Simulation summary

r2SCAN meta-GGA run on Al1 C1 Ru1 Y2 (P4/mmm) finished: unscreened plasma frequency = 3.98 eV, root mean square (RMS) electron velocity on the Fermi surface = 5.18 ×10⁵ m/s, ρ0 × λ = 17.2 ×10⁻¹⁶ Ω m², lowest Drude plasma frequency = 3.66 eV, maximum plasma frequency = 4.55 eV, ρ0λ along the best axis = 13.6 ×10⁻¹⁶ Ω m²
r2SCAN meta-GGA run on Ge3 La5 Se1 (P63/mcm) finished: unscreened plasma frequency = 1.41 eV, root mean square (RMS) electron velocity on the Fermi surface = 2.01 ×10⁵ m/s, ρ0 × λ = 54.5 ×10⁻¹⁶ Ω m², lowest Drude plasma frequency = 1.31 eV, maximum plasma frequency = 1.59 eV, ρ0λ along the best axis = 40.1 ×10⁻¹⁶ Ω m²
r2SCAN+rVV10 run on Ba2 Bi2 In2 Sb1 (C2/m) finished: unscreened plasma frequency = 4.16 eV, root mean square (RMS) electron velocity on the Fermi surface = 8.87 ×10⁵ m/s, ρ0 × λ = 27.0 ×10⁻¹⁶ Ω m², lowest Drude plasma frequency = 1.07 eV, maximum plasma frequency = 5.11 eV, ρ0λ along the best axis = 18.0 ×10⁻¹⁶ Ω m²
r2SCAN+rVV10 run on Ag2 K1 Sb2 (C2/m) finished: unscreened plasma frequency = 3.77 eV, root mean square (RMS) electron velocity on the Fermi surface = 7.04 ×10⁵ m/s, ρ0 × λ = 24.9 ×10⁻¹⁶ Ω m², lowest Drude plasma frequency = 3.21 eV, maximum plasma frequency = 4.06 eV, ρ0λ along the best axis = 21.0 ×10⁻¹⁶ Ω m²
r2SCAN meta-GGA run on Pd3 Rh1 Sb4 Sr2 (P-4m2) finished: unscreened plasma frequency = 3.95 eV, root mean square (RMS) electron velocity on the Fermi surface = 5.23 ×10⁵ m/s, ρ0 × λ = 17.7 ×10⁻¹⁶ Ω m², lowest Drude plasma frequency = 1.56 eV, maximum plasma frequency = 4.71 eV, ρ0λ along the best axis = 12.6 ×10⁻¹⁶ Ω m²
r2SCAN meta-GGA run on La1 Pt1 Zn1 (P-6m2) finished: unscreened plasma frequency = 4.66 eV, root mean square (RMS) electron velocity on the Fermi surface = 5.49 ×10⁵ m/s, ρ0 × λ = 13.4 ×10⁻¹⁶ Ω m², lowest Drude plasma frequency = 4.13 eV, maximum plasma frequency = 4.91 eV, ρ0λ along the best axis = 12.8 ×10⁻¹⁶ Ω m²
r2SCAN meta-GGA run on Al1 Cr8 Ti3 (R3m) finished: unscreened plasma frequency = 3.50 eV, root mean square (RMS) electron velocity on the Fermi surface = 2.86 ×10⁵ m/s, ρ0 × λ = 13.5 ×10⁻¹⁶ Ω m², lowest Drude plasma frequency = 2.86 eV, maximum plasma frequency = 3.78 eV, ρ0λ along the best axis = 11.7 ×10⁻¹⁶ Ω m²
r2SCAN meta-GGA run on Ga2 Pt9 Zr1 (P4/mmm) finished: unscreened plasma frequency = 3.48 eV, root mean square (RMS) electron velocity on the Fermi surface = 3.45 ×10⁵ m/s, ρ0 × λ = 15.5 ×10⁻¹⁶ Ω m², lowest Drude plasma frequency = 3.35 eV, maximum plasma frequency = 3.54 eV, ρ0λ along the best axis = 14.7 ×10⁻¹⁶ Ω m²
r2SCAN meta-GGA run on Co2 Fe1 Ni9 (P4/mmm) finished: unscreened plasma frequency = 6.47 eV, root mean square (RMS) electron velocity on the Fermi surface = 4.60 ×10⁵ m/s, ρ0 × λ = 7.57 ×10⁻¹⁶ Ω m², lowest Drude plasma frequency = 6.38 eV, maximum plasma frequency = 6.51 eV, ρ0λ along the best axis = 7.16 ×10⁻¹⁶ Ω m²
r2SCAN meta-GGA run on ordered CaMg0.8Zn0.2 (P4/mmm) finished: unscreened plasma frequency = 5.35 eV, root mean square (RMS) electron velocity on the Fermi surface = 6.67 ×10⁵ m/s, ρ0 × λ = 12.3 ×10⁻¹⁶ Ω m², lowest Drude plasma frequency = 5.28 eV, maximum plasma frequency = 5.48 eV, ρ0λ along the best axis = 12.1 ×10⁻¹⁶ Ω m²
r2SCAN meta-GGA run on Cu1 Rh5 Sc2 Si2 (P4/mbm) finished: unscreened plasma frequency = 3.07 eV, root mean square (RMS) electron velocity on the Fermi surface = 3.77 ×10⁵ m/s, ρ0 × λ = 21.7 ×10⁻¹⁶ Ω m², lowest Drude plasma frequency = 2.38 eV, maximum plasma frequency = 4.12 eV, ρ0λ along the best axis = 12.4 ×10⁻¹⁶ Ω m²
r2SCAN meta-GGA run on Ti4Ta2Nb2Mo (P-1) finished: unscreened plasma frequency = 3.88 eV, root mean square (RMS) electron velocity on the Fermi surface = 2.82 ×10⁵ m/s, ρ0 × λ = 10.0 ×10⁻¹⁶ Ω m², lowest Drude plasma frequency = 3.60 eV, maximum plasma frequency = 4.31 eV, ρ0λ along the best axis = 8.21 ×10⁻¹⁶ Ω m²
r2SCAN meta-GGA run on As1 Rh4 Sn3 Sr2 (P-4m2) finished: unscreened plasma frequency = 3.56 eV, root mean square (RMS) electron velocity on the Fermi surface = 4.66 ×10⁵ m/s, ρ0 × λ = 19.9 ×10⁻¹⁶ Ω m², lowest Drude plasma frequency = 2.14 eV, maximum plasma frequency = 4.09 eV, ρ0λ along the best axis = 15.1 ×10⁻¹⁶ Ω m²
r2SCAN meta-GGA run on Ca2 Cu6 La1 (P6/mmm) finished: unscreened plasma frequency = 4.67 eV, root mean square (RMS) electron velocity on the Fermi surface = 5.50 ×10⁵ m/s, ρ0 × λ = 13.4 ×10⁻¹⁶ Ω m², lowest Drude plasma frequency = 4.00 eV, maximum plasma frequency = 4.97 eV, ρ0λ along the best axis = 12.4 ×10⁻¹⁶ Ω m²
r2SCAN meta-GGA run on Mg1 Sn6 Sr2 (P-3m1) finished: unscreened plasma frequency = 4.91 eV, root mean square (RMS) electron velocity on the Fermi surface = 7.99 ×10⁵ m/s, ρ0 × λ = 17.5 ×10⁻¹⁶ Ω m², lowest Drude plasma frequency = 3.29 eV, maximum plasma frequency = 5.54 eV, ρ0λ along the best axis = 14.0 ×10⁻¹⁶ Ω m²
r2SCAN meta-GGA run on Fe1 Mo1 Rh2 (I4/mmm) finished: unscreened plasma frequency = 5.94 eV, root mean square (RMS) electron velocity on the Fermi surface = 5.38 ×10⁵ m/s, ρ0 × λ = 8.04 ×10⁻¹⁶ Ω m², lowest Drude plasma frequency = 5.79 eV, maximum plasma frequency = 6.02 eV, ρ0λ along the best axis = 7.76 ×10⁻¹⁶ Ω m²
r2SCAN+rVV10 run on Ce1 In1 Na2 Se4 (P2/m) finished: unscreened plasma frequency = 1.06 eV, root mean square (RMS) electron velocity on the Fermi surface = 1.73 ×10⁵ m/s, ρ0 × λ = 163 ×10⁻¹⁶ Ω m², lowest Drude plasma frequency = 0.73 eV, maximum plasma frequency = 1.24 eV, ρ0λ along the best axis = 120 ×10⁻¹⁶ Ω m²
r2SCAN meta-GGA run on Mg3Pt2In (Fd-3m) finished: unscreened plasma frequency = 3.35 eV, root mean square (RMS) electron velocity on the Fermi surface = 4.61 ×10⁵ m/s, ρ0 × λ = 21.9 ×10⁻¹⁶ Ω m²
r2SCAN meta-GGA run on La3 Ru2 Zn9 (Immm) finished: unscreened plasma frequency = 3.16 eV, root mean square (RMS) electron velocity on the Fermi surface = 3.45 ×10⁵ m/s, ρ0 × λ = 18.9 ×10⁻¹⁶ Ω m², lowest Drude plasma frequency = 2.91 eV, maximum plasma frequency = 3.50 eV, ρ0λ along the best axis = 15.2 ×10⁻¹⁶ Ω m²
r2SCAN meta-GGA run on Ge4 Hf2 Ti3 (P21/c) finished: unscreened plasma frequency = 2.67 eV, root mean square (RMS) electron velocity on the Fermi surface = 2.75 ×10⁵ m/s, ρ0 × λ = 20.0 ×10⁻¹⁶ Ω m², lowest Drude plasma frequency = 2.35 eV, maximum plasma frequency = 2.95 eV, ρ0λ along the best axis = 16.7 ×10⁻¹⁶ Ω m²
r2SCAN meta-GGA run on Sr2Ir3CuGa4 (P-4m2) finished: unscreened plasma frequency = 3.98 eV, root mean square (RMS) electron velocity on the Fermi surface = 5.10 ×10⁵ m/s, ρ0 × λ = 16.5 ×10⁻¹⁶ Ω m², lowest Drude plasma frequency = 3.15 eV, maximum plasma frequency = 4.33 eV, ρ0λ along the best axis = 13.7 ×10⁻¹⁶ Ω m²
r2SCAN meta-GGA run on Ba1 Ga3 Pd1 Pt1 (Cmcm) finished: unscreened plasma frequency = 2.86 eV, root mean square (RMS) electron velocity on the Fermi surface = 4.06 ×10⁵ m/s, ρ0 × λ = 26.3 ×10⁻¹⁶ Ω m², lowest Drude plasma frequency = 2.34 eV, maximum plasma frequency = 3.36 eV, ρ0λ along the best axis = 20.6 ×10⁻¹⁶ Ω m²
r2SCAN meta-GGA run on Nb1 Pt5 Ti4 (P4/mmm) finished: unscreened plasma frequency = 5.04 eV, root mean square (RMS) electron velocity on the Fermi surface = 4.96 ×10⁵ m/s, ρ0 × λ = 10.3 ×10⁻¹⁶ Ω m², lowest Drude plasma frequency = 4.58 eV, maximum plasma frequency = 5.26 eV, ρ0λ along the best axis = 9.34 ×10⁻¹⁶ Ω m²
r2SCAN meta-GGA run on Ho4Ir7Ge6 (Im-3m) finished: unscreened plasma frequency = 2.55 eV, root mean square (RMS) electron velocity on the Fermi surface = 3.78 ×10⁵ m/s, ρ0 × λ = 30.7 ×10⁻¹⁶ Ω m²
r2SCAN meta-GGA run on Ga2 Pd1 Tb1 (Cmcm) finished: unscreened plasma frequency = 4.36 eV, root mean square (RMS) electron velocity on the Fermi surface = 5.88 ×10⁵ m/s, ρ0 × λ = 15.9 ×10⁻¹⁶ Ω m², lowest Drude plasma frequency = 4.29 eV, maximum plasma frequency = 4.47 eV, ρ0λ along the best axis = 14.2 ×10⁻¹⁶ Ω m²
r2SCAN meta-GGA run on C1 Sn2 Zr6 (Fm-3m) finished: unscreened plasma frequency = 1.47 eV, root mean square (RMS) electron velocity on the Fermi surface = 2.49 ×10⁵ m/s, ρ0 × λ = 63.8 ×10⁻¹⁶ Ω m²
r2SCAN meta-GGA run on B4 Mo1 Ta1 W2 (Pmm2) finished: unscreened plasma frequency = 6.04 eV, root mean square (RMS) electron velocity on the Fermi surface = 6.76 ×10⁵ m/s, ρ0 × λ = 9.65 ×10⁻¹⁶ Ω m², lowest Drude plasma frequency = 5.66 eV, maximum plasma frequency = 6.72 eV, ρ0λ along the best axis = 7.35 ×10⁻¹⁶ Ω m²
r2SCAN meta-GGA run on Mg1 Se8 Ti4 (R-3m) finished: unscreened plasma frequency = 1.89 eV, root mean square (RMS) electron velocity on the Fermi surface = 2.52 ×10⁵ m/s, ρ0 × λ = 37.9 ×10⁻¹⁶ Ω m², lowest Drude plasma frequency = 0.80 eV, maximum plasma frequency = 2.24 eV, ρ0λ along the best axis = 27.2 ×10⁻¹⁶ Ω m²
r2SCAN meta-GGA run on PdPtAuZn (F-43m) finished: unscreened plasma frequency = 5.91 eV, root mean square (RMS) electron velocity on the Fermi surface = 8.56 ×10⁵ m/s, ρ0 × λ = 13.1 ×10⁻¹⁶ Ω m²
r2SCAN meta-GGA run on Al3 Sc3 Si2 Zn1 (P-62m) finished: unscreened plasma frequency = 3.38 eV, root mean square (RMS) electron velocity on the Fermi surface = 3.74 ×10⁵ m/s, ρ0 × λ = 17.4 ×10⁻¹⁶ Ω m², lowest Drude plasma frequency = 2.80 eV, maximum plasma frequency = 3.64 eV, ρ0λ along the best axis = 15.4 ×10⁻¹⁶ Ω m²
r2SCAN meta-GGA run on Al17 Mg2 (R-3m) finished: unscreened plasma frequency = 7.23 eV, root mean square (RMS) electron velocity on the Fermi surface = 9.50 ×10⁵ m/s, ρ0 × λ = 9.49 ×10⁻¹⁶ Ω m², lowest Drude plasma frequency = 7.06 eV, maximum plasma frequency = 7.31 eV, ρ0λ along the best axis = 9.43 ×10⁻¹⁶ Ω m²
r2SCAN meta-GGA run on Ag1 Hf1 Zn14 (Amm2) finished: unscreened plasma frequency = 4.82 eV, root mean square (RMS) electron velocity on the Fermi surface = 7.59 ×10⁵ m/s, ρ0 × λ = 17.7 ×10⁻¹⁶ Ω m², lowest Drude plasma frequency = 4.44 eV, maximum plasma frequency = 5.23 eV, ρ0λ along the best axis = 16.5 ×10⁻¹⁶ Ω m²